DFT results

| crystal | space group | case | theory | remark | result | experiment |
|---|---|---|---|---|---|---|
| SrSnWO6 | P312 | - | LDA | - | ⟨ε<sub>∞</sub>⟩ 4.172; long-wavelength index of refraction (isotropic average) 2.043; birefringence (n<sub>e</sub> − n<sub>o</sub>) -0.319 | - |
| Zn2Si2P3As | C2 | - | PBEsol | doubtful | ⟨ε<sub>∞</sub>⟩ 11.32; long-wavelength index of refraction (isotropic average) 3.364 | - |
| Ag3SeF | R3 | on the lattice of Ag3SF | r²SCAN+D3(BJ) | doubtful | ⟨ε<sub>∞</sub>⟩ 7.757; long-wavelength index of refraction (isotropic average) 2.785 | - |
| Sr<sub>2</sub>As<sub>2</sub>O<sub>2</sub>Te<sub>3</sub> | C2/m | - | r²SCAN+D4 | doubtful | ⟨ε<sub>∞</sub>⟩ 16.27; long-wavelength index of refraction (isotropic average) 4.033 | - |
| CsBe4P3 | P4/mmm | - | GAM | doubtful | ⟨ε<sub>∞</sub>⟩ 9.040; long-wavelength index of refraction (isotropic average) 3.007 | - |
| BiLaO<sub>2</sub>S | P2<sub>1</sub>/m | - | PBEsol | - | ⟨ε<sub>∞</sub>⟩ 6.738; long-wavelength index of refraction (isotropic average) 2.596 | - |
| Mg<sub>2</sub>SiO<sub>4</sub> | P-3m1 | biaxial ε<sub>∥</sub> = +2%, (0001) plane | AM05 | - | ⟨ε<sub>∞</sub>⟩ 2.800; long-wavelength index of refraction (isotropic average) 1.673; birefringence (n<sub>e</sub> − n<sub>o</sub>) 0.017 | unstrained Mg2SiO4 (forsterite, Pnma): size of the birefringence 0.035 (at 589 nm, gamma minus alpha); unstrained Mg2SiO4 (olivine): refractive index 1.651 (at 589 nm, mean index) |
| CuScOTe | P4/nmm | - | PBEsol | doubtful | ⟨ε<sub>∞</sub>⟩ 12.48; Tr(κ<sub>L</sub>)/3 at 300 K 2.369 W m-1 K-1; κ<sub>ph</sub>(300 K) perpendicular to the c axis 3.073 W m-1 K-1; lattice thermal conductivity parallel to c (300 K) 0.961 W m-1 K-1; isotropic average of the lattice thermal conductivity tensor at 300 K in the absence of isotopic disorder 2.376 W m-1 K-1; long-wavelength index of refraction (isotropic average) 3.532 | - |
| PbTi<sub>2</sub>Sr<sub>3</sub>O<sub>9</sub> | P-3m1 | - | PBEsol+U | - | ⟨ε<sub>∞</sub>⟩ 5.512; long-wavelength index of refraction (isotropic average) 2.348; birefringence (n<sub>e</sub> − n<sub>o</sub>) -0.006 | - |
| CaSrGe<sub>2</sub>Se<sub>4</sub> | P2/m | biaxial ε<sub>∥</sub> = +2.4%, (001) plane | PBEsol | doubtful | ⟨ε<sub>∞</sub>⟩ 10.56; long-wavelength index of refraction (isotropic average) 3.250 | - |
| orthorhombic AlAgO<sub>2</sub> | - | - | PBEsol | doubtful | ⟨ε<sub>∞</sub>⟩ 4.506; long-wavelength index of refraction (isotropic average) 2.123 | - |
| In<sub>3</sub>AlMg<sub>2</sub>O<sub>8</sub> | R-3m | - | r²SCAN+D3(BJ) | - | ⟨ε<sub>∞</sub>⟩ 3.504; long-wavelength index of refraction (isotropic average) 1.872; birefringence (n<sub>e</sub> − n<sub>o</sub>) -0.013 | - |
| Au<sub>2</sub>KRbC<sub>4</sub> | I4/mmm | - | PBEsol | - | ⟨ε<sub>∞</sub>⟩ 4.155; long-wavelength index of refraction (isotropic average) 2.038; birefringence (n<sub>e</sub> − n<sub>o</sub>) 0.944 | - |
| ZrPd2O6 | P-31m | - | AK13 | - | ⟨ε<sub>∞</sub>⟩ 8.734; long-wavelength index of refraction (isotropic average) 2.955 | - |
| MgSnN2 | I-42d | - | PBEsol | doubtful | ⟨ε<sub>∞</sub>⟩ 6.406; Tr(κ<sub>L</sub>)/3 at 300 K 45.98 W m-1 K-1; κ<sub>ph</sub>(300 K) perpendicular to the c axis 43.30 W m-1 K-1; lattice thermal conductivity parallel to c (300 K) 51.35 W m-1 K-1; isotropic average of the lattice thermal conductivity tensor at 300 K in the absence of isotopic disorder 51.30 W m-1 K-1; long-wavelength index of refraction (isotropic average) 2.531 | - |
| ScPOTeSe<sub>2</sub> | P1 | at the lattice parameters of AlPOTeSe<sub>2</sub> | PBEsol | doubtful | ⟨ε<sub>∞</sub>⟩ 9.061; long-wavelength index of refraction (isotropic average) 3.010 | - |
| Be<sub>2</sub>SSe | I-42d | under 4 GPa | PBEsol+D3(BJ)-ATM | - | ⟨ε<sub>∞</sub>⟩ 5.835; long-wavelength index of refraction (isotropic average) 2.416; birefringence (n<sub>e</sub> − n<sub>o</sub>) 0.001 | - |
| HfSr<sub>2</sub>Se<sub>4</sub> | Pbam | - | PBEsol | doubtful | ⟨ε<sub>∞</sub>⟩ 7.411; Tr(κ<sub>L</sub>)/3 at 300 K 1.516 W m-1 K-1; isotropic average of the lattice thermal conductivity tensor at 300 K in the absence of isotopic disorder 1.526 W m-1 K-1; long-wavelength index of refraction (isotropic average) 2.722 | - |
| zircon-type VLuO<sub>4</sub> | I4<sub>1</sub>/amd | +2% strain applied along the [110] axis | r²SCAN+D3(BJ) | - | ⟨ε<sub>∞</sub>⟩ 4.137; long-wavelength index of refraction (isotropic average) 2.034 | - |